Simulation summary

r2SCAN meta-GGA gives Zr2Ir5Ga in Pbam a L* (CIELAB colour) of 78, a colour parameter a* of -1, a color parameter b* of -2 and a metric chroma C*_ab of 2.

r2SCAN meta-GGA predicts that SrAg2Al10 in Fmmm has a L* (CIELAB colour) of 90, a colour parameter a* of 0.00, a color parameter b* of 0.00 and a metric chroma C*_ab of 0.00.